Calculated properties

[r²SCAN] AgMg(SeO3)2 (C2/m): elastic stiffness constant C46 = 11.8 GPa
[r²SCAN] CaMgRe2O6(110) surface (Pmc2_1): surface formation energy = 1.30 J/m^2
[GGA-PBEsol] Ta3S5 (P1), point defect Cl_S (site 10 of 10), 10% Cl: computed HOMO-LUMO gap = 0.000 eV
[r²SCAN] Zr2PdPt3Al2 (P3m1), on the lattice of Zr2PdNi3Al2: DOS within ~0.2 eV of EF = 0.505 states/eV per atom
[GGA-PBEsol] anti-ThCr2Si2-type Gd2BiO2: electrical resistivity along the a axis at 300 K = 36 μΩ-cm, resistivity ρc at T = 300 K = 12000 μΩ-cm
[r²SCAN with HSE06 band edges] Sn6SiO8 (F-43m), point defect Va_O, site 16e at 0.9 0.9 0.9 (remark: further charges may be stable; The perfect crystal gains by a distortion that a defect or a carrier set off in another calculation, so it is probably unstable at 0 K, and these numbers are for the undistorted form): number of unpaired spins in charge state +2 = 0.00, number of unpaired spins in charge state +1 = 1, number of unpaired spins in charge state 0 = 0.00, number of unpaired spins in charge state -2 = 0.00
[r²SCAN shifted to the HSE06 gap] Cs2Ca(SeO3)2 (R-3m): absorption threshold for vertical transitions at α = 1 μm⁻¹ = 5.97 eV, computed onset energy in excess of the band gap Eg = 0.10 eV, absorption threshold for vertical transitions at α = 10 μm⁻¹ = 5.98 eV, 589 nm absorption coefficient due to k-conserving transitions = 0.00 per μm, photovoltaic efficiency limit of a 0.5 μm film from direct optical transitions = 0.0 %
[GGA-PBEsol] TaTi2O6 (P42/mnm), Cl substituting for O (site 1 of 2), 1 in 24: DOS within ~0.4 eV of EF = 0.495 states/eV per atom, spin polarisation near the Fermi level = 38.50 %, total spin magnetic moment of the cell = 4.271 μB, highest spin moment of any atom = 0.386 μB
[r²SCAN] Sc3ZrZn2 (P4/mmm): free-carrier plasma frequency = 3.27 eV, root mean square (RMS) electron velocity on the Fermi surface = 3.01 ×10⁵ m/s, ρλ = 15.2 ×10⁻¹⁶ Ω m², minimum plasma frequency = 2.30 eV, largest principal value of ωp = 3.66 eV, electrical resistivity times electron mean free path (ρ·λ) for transport along the best axis = 12.6 ×10⁻¹⁶ Ω m²
[HSE06+SOC] Cd3Zn2TeSe4 (Imm2), holes: thermoelectric power at 300 K and a carrier density of 1e+18 cm⁻³ = 504 uV/K, thermoelectric power at 300 K and a carrier density of 1e+19 cm⁻³ = 307 uV/K, thermoelectric power at 300 K and a carrier density of 1e+20 cm⁻³ = 117 uV/K, thermoelectric power at 300 K and a carrier density of 1e+21 cm⁻³ = 16 uV/K
[r²SCAN+U] La5NiFe4O15 (C2/m): computed band gap of the insulating spin channel = 2.20 eV
[r²SCAN] SrCa4P8 (C2/m), at 600 K: median free path of the heat carriers = 14 nm, median group speed of heat-conducting phonon modes = 3.1 km s⁻¹, median relaxation time τ of the heat carriers = 4.2 ps
[r²SCAN] PdPt6Cu5 (P2/m): N_4d(EF) of Pd in states/(eV·Pd atom) = 1.31, N_5d(EF) of Pt in states/(eV·Pt atom) = 0.92, N_3d(EF) of Cu in states/(eV·Cu atom) = 0.38
[r²SCAN with HSE06 band edges] HfV2O7 (Pa-3), Si on V's site (remark: further charges may be stable): trap level Et − Ev (−1/0) = 1.39 eV, trap depth Ec − Et (−1/0) = 2.75 eV
[GGA-PBEsol] AgGa3As2S2 (P-4m2), on the lattice of AgGa3As2Se2: min. optical phonon freq. at Γ (imag. as negative) = 43.74 cm^-1
[HSE] HfZr2Pt4Bi4 (I-42m): mean atomic volume = 24.2 Å³/atom
[r²SCAN] Y6ScMg5 (Immm): logarithmic volume derivative of the magnetic moment = 2.01, bulk modulus B = 43.4 GPa
[r²SCAN] SrHg2CdF8 (I-4m2): number of electrons in occupied 5d states per Hg atom = 9.9, normalized first moment of the occupied Hg 5d projected density of states about the VBM = -3.28 eV, number of electrons in occupied 4d states per Cd atom = 10, normalized first moment of the occupied Cd 4d projected density of states about the VBM = -5.04 eV, number of electrons in occupied 2p states per F atom = 5.7, normalized first moment of the occupied F 2p projected density of states about the VBM = -1.88 eV
[r²SCAN+rVV10] CaPb3Br8 (R-3m): energy above the convex hull = 29 meV/atom, E_coh = 3.29 eV/atom, D_calc = 5.22 g/cc, formation enthalpy with spin-orbit coupling = -1.265 eV/atom
[r²SCAN] Cu3O2 (R-3m), (0001) surface: work function = 5.38 eV
[HSE06+SOC] h-BN (P63/mmc), electrons: thermoelectric power at 300 K and a carrier density of 1e+18 cm⁻³ = -602 uV/K, thermoelectric power at 300 K and a carrier density of 1e+19 cm⁻³ = -405 uV/K, thermoelectric power at 300 K and a carrier density of 1e+20 cm⁻³ = -213 uV/K, thermoelectric power at 300 K and a carrier density of 1e+21 cm⁻³ = -66 uV/K
[BEEF-vdW] AuSn3Sb(001) surface (P2_1/c), 17.8 Å film (remark: doubtful): DOS within ~0.2 eV of EF = 0.460 states/eV per atom
[r²SCAN+rVV10] Ni5SiSe2, neutral point defect Ni_Se in a sheet, 32-atom cell (remark: doubtful): work function = 4.40 eV
[r²SCAN] AsPO5 (P212121): specific heat capacity at 300 K = 0.585 J/(g K)